Simulation summary

We ran r2SCAN+rVV10 on amorphous Hf₀.₅₈Si₀.₂₅Nb₀.₁₇O₂.₀₈ (remark: a learned potential made the glass) and found that its phonon heat capacity Cv(500 K) in the harmonic approximation is 0.416 J/(g K) and its phonon heat capacity Cv(600 K) in the harmonic approximation is 0.433 J/(g K). When trigonal RuInTlH₆ [P312] is calculated with MACE-MPA-0 (machine-learned potential), the cell volume per atom is 13 Å³ per atom. We ran r2SCAN+rVV10 with HSE06 band edges on cubic YP(100) deposited on rhombohedral MoS₂(0001) (remark: this method failed a lab check: a barrier's change between two metals on one substrate) and found that its Schottky barrier height for electrons is 0.298 eV and its Schottky barrier height for holes is 1.11 eV. When cubic TiW(100) [bcc (100)] deposited on monoclinic Lu₂SiO₅(10-1) is calculated with r2SCAN+rVV10 (remark: this method failed a lab check: work of separation), the work of separation per unit area is 1.70 J/m². When trigonal ScHgTlCl₆ [P-31c] is calculated with r2SCAN+rVV10, the distance to the convex hull is 42 meV/atom, the E_coh is 3.33 eV per atom, the ρ is 4.19 g/cc and the formation energy per atom including spin-orbit coupling is -1.618 eV per atom. When orthorhombic AlCu₃ [Pmmm] is calculated with r2SCAN, the DOS at EF is 0.27 per eV per atom. We ran r2SCAN+rVV10 on monoclinic C₄H₁₀Co₂Cs₂O₁₂P₄ [P2₁/c] and found that its distance to the convex hull is 50 meV/atom, its E_coh is 4.71 eV per atom and its ρ is 3.06 g/cc. When Cs2SiAs2 [Ibam] is calculated with diffusion Monte Carlo on cohesion (with LDA's fixed nodes, against r2SCAN), the ΔE_coh (DMC − DFT) is 0.08 eV per atom. When Sr4SnTe5 [I4/mmm] is calculated with evGW0@PBEsol, the calculated bandgap is 1.3 eV. We ran r2SCAN on crystalline Ti₃Mo in contact with a-HfO₂, interfacial oxygen 7 nm⁻² (remark: a learned potential made the glass; this method failed its lab check) and found that its WF_eff is 3.603 eV. We ran AMSET without the carriers' screening of phonons (r2SCAN's bands fitted to HSE06's, with spin-orbit coupling) on rhombohedral Sn₂Ni₂NbY [R3m] and found that its p-type carrier mobility at 600 K computed with AMSET is 29 cm2/V·s, its p-type PF_max (AMSET, 600 K) is 50.7 μW/(cm K²), its p-type Seebeck coefficient S (10¹⁹ cm⁻³, 600 K, AMSET) is 463 uV/K, its peak p-type ZT at 600 K with an assumed lattice thermal conductivity is 1.33, its AMSET hole mobility along the second-best axis at 600 K is 42 cm2/V·s and its intrinsic hole–polar-phonon scattering rate at 600 K is 40.0 per ps. We ran HSE06 on AgCrTe2 [Cm] (remark: not the ground state; doubtful: so small a gap may close between the k-points) and found that its calculated bandgap is 0.1 eV. When cubic Co₄ZrHf [F-43m] is calculated with r2SCAN, the cell volume per atom is 14 Å³ per atom. When rhombohedral Ni₄Ti₃Mg [R-3m] is calculated with r2SCAN, the closest Ti–Ni contact distance is 2.43 Å and the closest Mg–Ni contact distance is 2.66 Å. We ran r2SCAN on orthorhombic Ba₂SiN₂ [Cmce] and found that its principal component of the electric field gradient at the silicon site is 8.31 ×10²¹ V/m² and its η of the EFG at Si is 0.38. When n-type conduction in orthorhombic CuLaBaSe₂S [Cmcm] is calculated with r2SCAN + SOC, the Seebeck coefficient S at T = 900 K and doping concentration 1e+18 cm⁻³ is -576 uV/K, the Seebeck coefficient S at T = 900 K and doping concentration 1e+19 cm⁻³ is -379 uV/K and the Seebeck coefficient S at T = 900 K and doping concentration 1e+20 cm⁻³ is -191 uV/K.